{"formula": "Cs2SrTa2O7", "sg": "I4/mmm, no. 139", "xc": "r²SCAN", "equilibrium crystal shape (ECS) elongation": 1, "equilibrium crystal shape (ECS) flatness": 8.2, "dominant facet family's share of the equilibrium crystal shape (ECS) area [%]": 82}
{"formula": "Zr8CO3", "sg": "C2/m, no. 12", "xc": "r²SCAN", "equilibrium crystal shape (ECS) elongation": 1.14, "equilibrium crystal shape (ECS) flatness": 1.03, "Wulff-shape surface energy Σγ_hkl A_hkl/ΣA_hkl [J m⁻²]": 1.742, "energy of formation of a 5 nm nanocrystal [eV/atom]": -1.388, "equilibrium morphology sphericity": 0.93}
{"formula": "ilmenite-type ZnGeO3", "sg": "R-3, no. 148", "xc": "r²SCAN", "equilibrium crystal shape (ECS) elongation": 1, "equilibrium crystal shape (ECS) flatness": 1.94, "dominant facet family's share of the equilibrium crystal shape (ECS) area [%]": 35, "Wulff-shape surface energy Σγ_hkl A_hkl/ΣA_hkl [J m⁻²]": 0.986, "energy of formation of a 5 nm nanocrystal [eV/atom]": -1.672, "equilibrium morphology sphericity": 0.86}
{"formula": "BaHfAu2Ga2", "sg": "P-6m2, no. 187", "xc": "r2SCAN+rVV10", "equilibrium crystal shape (ECS) elongation": 1, "equilibrium crystal shape (ECS) flatness": 1.35, "dominant facet family's share of the equilibrium crystal shape (ECS) area [%]": 41, "Wulff-shape surface energy Σγ_hkl A_hkl/ΣA_hkl [J m⁻²]": 1.27, "energy of formation of a 5 nm nanocrystal [eV/atom]": -0.445, "equilibrium morphology sphericity": 0.95}
{"formula": "Cu2ZrIn", "sg": "Fm-3m, no. 225", "xc": "r²SCAN", "equilibrium crystal shape (ECS) elongation": 1, "equilibrium crystal shape (ECS) flatness": 1, "Wulff-shape surface energy Σγ_hkl A_hkl/ΣA_hkl [J m⁻²]": 1.63, "energy of formation of a 5 nm nanocrystal [eV/atom]": -0.077, "equilibrium morphology sphericity": 0.98}
{"formula": "Sc4AsS3", "sg": "I4/mmm, no. 139", "xc": "r2SCAN+rVV10", "equilibrium crystal shape (ECS) elongation": 1, "equilibrium crystal shape (ECS) flatness": 1.01, "Wulff-shape surface energy Σγ_hkl A_hkl/ΣA_hkl [J m⁻²]": 0.81, "energy of formation of a 5 nm nanocrystal [eV/atom]": -1.889, "equilibrium morphology sphericity": 0.81}